DFT results

ZnSnAs2(110) (I-42d) on top of RbPrSe2(10-11) (R-3m) by r²SCAN+rVV10 → ideal work of separation 0.44 J/m², shortest film–substrate distance 2.56 Å, interface dipole Δ 1.83 eV
AgInSe2 [R-3m], +2.4% shear strain between [0001] and [11-20] by PET-MAD-S 1.6 (machine-learned potential) → strain energy 0.662 meV/atom, shearing stress 0.407 GPa
Mn3P6Pd20 [Fm-3m] by r2SCAN → electric field gradient Vzz at P 1.80 ×10²¹ V/m², phosphorus electric field gradient (EFG) asymmetry parameter 0.01
AlAuIn2O6 [P-1] by PBEsol → lowest zone-center optical phonon frequency (negative if imaginary) 116.3 1/cm, one-third of the trace of the high-frequency dielectric tensor 5.731, polarization-averaged long-wavelength refractive index 2.394
In4NdNi [Cmcm] by r2SCAN → Nd 5d PDOS at EF (states/eV/Nd atom) 0.59, Ni 3d PDOS at EF (states/eV/Ni atom) 0.38, In 5s PDOS at EF (states/eV/In atom) 0.056, In 5p PDOS at EF (states/eV/In atom) 0.22
La2Rh2Al [Immm] by r2SCAN → absorption cross section per unit volume of a small sphere in water from 400 to 700 nm 14 μm²/μm³, absorption cross section per unit volume of a small sphere in water from 700 to 1350 nm 5.9 μm²/μm³
2D heterostructure Mo0.5W0.5Te2/ZrSeS by r²SCAN+rVV10 (remark: unreliable, as it has next to no gap) → E_bind 15.53 meV/Å^2, interlayer separation 3.579 Å, interface dipole Δ -0.187 eV
RhSbTe4 [P2/m] by HSE06 → theoretical Eg 0.00 eV
CMnN2 [R-3m] by r2SCAN → valence-band separation Ev1 − Ev2 within the VBM spin channel 0.00 eV
LaRh4Si4Y [P4/mmm] by r2SCAN → ε1 at 633 nm -0.65, imaginary permittivity ε″ at 633 nm 15
P5Y [P21/m] by r²SCAN + spin-orbit coupling (remark: The undoped crystal's own electrons and holes change the coefficient by 10 μV/K or more up to 10¹⁹ per cm³ at 600 K and up to 10²⁰ at 900 K, and the second set's often at heavier doping and lower temperature too. Those values, of which some even have their sign reversed, hang on the gap, and on giving electrons and holes the same relaxation time. r2SCAN usually makes a gap too narrow. HSE06 gives these bands a gap of 0.70 eV) → intrinsic thermopower at 600 K -124 μV K⁻¹, intrinsic thermopower at 900 K -121 μV K⁻¹
TaTiZn [Cmme] by r2SCAN → absorptive part of the interband relative permittivity at 0.5 eV 92, absorptive part of the interband relative permittivity at 0.75 eV 56, absorptive part of the interband relative permittivity at 1 eV 48, absorptive part of the interband relative permittivity at 1.25 eV 30, absorptive part of the interband relative permittivity at 1.5 eV 21, absorptive part of the interband relative permittivity at 2 eV 18
Cu2S5Sr2Zr [C2/m] by r²SCAN+rVV10 → mass density 4.52 g/cm^3, E_hull (compound itself excluded from the hull) -42 meV/atom, cohesive energy per atom 5.02 eV/atom
Br8Ca2CdSn [P2/m] by r²SCAN+rVV10 → occupied Br 4p band center relative to the valence band maximum -2.31 eV
Cd3MgSe4 [R3m] by BLYP → theoretical Eg 1.00 eV
ordered In0.4Ga0.6As0.8Sb0.2 [I-4m2] by PET-MAD-S 1.6 (machine-learned potential) → formation enthalpy -0.35 eV/atom
LaN5Zr3 [C2/m] by the study of doping limits (r²SCAN, against HSE06's band edges) → n-type doping limit below the conduction band minimum -0.91 eV, EF − EV at the p-type doping limit 0.62 eV
Cu2MgSiTe4 [I-42m] by r²SCAN+rVV10 and r²SCAN (remark: signs depend on the cell's orientation) → piezoelectric stress coefficient e14 -0.04 C/m2, piezoelectric stress coefficient e36 -0.01 C/m2
Pm-3m NiAl(110) on R-3m Ge4As2Te7(0001) by r²SCAN+rVV10 with HSE06 band edges (remark: this method failed a lab check: a barrier's change between two metals on one substrate) → p-SBH 0.09 eV
Bi2F8Sr [C2/m] by r2SCAN → electric field gradient Vzz at Sr 5.80 ×10²¹ V/m², strontium electric field gradient (EFG) asymmetry parameter 0.07, absolute value of eQV_zz/h at the strontium nucleus 42.7 MHz, highest Sr NQR frequency 7.12 MHz, electric field gradient Vzz at Bi 9.50 ×10²¹ V/m², bismuth electric field gradient (EFG) asymmetry parameter 0.51
Au3Ag [P-6m2] by HISS → V/N 17.6 Å3/atom
Si0.125Ge0.8125Sn0.0625/AlAs on GaAs(110) by HSE06 + spin-orbit coupling (remark: this method failed a lab check: barrier for electrons) → conduction band offset ΔEc (positive if lower in Si0.125Ge0.8125Sn0.0625) 0.010 eV
zinc-blende Si0.5Ge0.5 by PBEsol → V/N 21.2 Å3/atom
CaCl6CsIn [P312] by r²SCAN+rVV10 → energy above the convex hull 41 meV/atom, cohesive energy per atom 3.62 eV/atom, mass density 2.69 g/cm^3
(NH4)3KCu2Cl8·4H2O [P-4] by r²SCAN+rVV10 shifted to the HSE06 gap → direct absorption onset at α = 1 μm⁻¹ 3.93 eV, theoretical absorption edge offset above Eg 0.44 eV, direct absorption onset at α = 10 μm⁻¹ 4.04 eV, direct absorption coefficient at 589 nm 0.00 per μm, photovoltaic efficiency limit of a 0.5 μm film from direct optical transitions 0.1 %
BaO4Br2 [Ccce] by vdW-DF-C09 → formation enthalpy -1.10 eV/atom
AgPdSn4 [P4/mmm] by r2SCAN → mass density 7.934 g/cm^3, mean distance to the closest neighbouring atom 2.840 Å, unit-cell edge length a 4.700 Å, cell parameter along the c axis 6.530 Å, average distance from the Ag site to its 8 nearest neighbors 2.894 Å
Ba2AgBiO6 [C2/m] by r2SCAN → V/N 15.7 Å3/atom
SrBiS2F [P4/nmm] by HSE06 → theoretical 1L band gap 1.32 eV
As2CeNi [I4/mmm] by r2SCAN → net magnetization 0.00 μB/atom
GaAlS3 [Cmc21], at 600 K by r²SCAN+rVV10 → median speed of the phonons responsible for heat conduction along the hardest heat-flow direction 1.9 km/s, median heat-carrier lifetime in the least thermally conductive direction 33 ps
CaAuP [P63/mmc] by r2SCAN (remark: without LO-TO splitting) → ω_max(Γ) 234 1/cm